Computed values

r²SCAN predicts that ZrNbAs2 [No. 187] has a conventional cell volume (Z = 2) of 154.4 Å³. HSE06 predicts that SrMgO2 [P3121] has a conventional cell volume (Z = 3) of 183.3 Å³. HSE06 predicts that La3Sc2Ga3O12 [Ia-3d] has a conventional cell volume (160 atoms) of 2122 Å³. PET-OMat-S (machine-learned potential) predicts that Y3Pd3CdIn2 [No. 38] has a conventional cell volume of 397.4 Å³ and a number of atoms in the cell of 18. PBEsol predicts that SrClBr [R-3m] has a conventional cell volume (hexagonal axes, Z = 6) of 540.5 Å³. PBEsol predicts that CaCuO2 [P4/mmm] has a conventional cell volume of 45.90 Å³ and a number of atoms in the cell of 4. r²SCAN gives Cu2SiS3 [No. 14] a conventional cell volume of 440.9 Å³ and a number of formula units Z of 4. PBEsol gives SiO2 [No. 5] a conventional cell volume (24 atoms) of 414.2 Å³. r²SCAN gives RbCuF4 [P-62m] a conventional cell volume (18 atoms) of 272.5 Å³. r2SCAN+U predicts that OsVO4 [No. 109] has a conventional cell volume of 248.6 Å³ and a number of formula units Z of 4. SCAN+rVV10 gives SbInF6 [R-3] a conventional cell volume (hexagonal axes) of 360.1 Å³ and a number of atoms in the cell of 24. BEEF-vdW predicts that ThRh3 [Pm-3m] has a conventional cell volume (4 atoms) of 71.64 Å³ and a volume per atom of 17.91 Å³. r²SCAN gives La3Ag2Zn [No. 123] a conventional cell volume of 163.7 Å³ and a number of atoms in the cell of 6. r²SCAN predicts that Na5EuNbP4 [No. 9] has a conventional cell volume of 1080 Å³, a number of atoms in the cell of 44 and a volume per atom of 24.55 Å³. r2SCAN0 gives YZrF7 [No. 4] a conventional cell volume of 275.6 Å³, a number of formula units Z of 2 and a volume per atom of 15.31 Å³. HISS gives Ti3Ir2ZnGa2Al [No. 38] a conventional cell volume of 266.8 Å³ and a number of atoms in the cell of 18.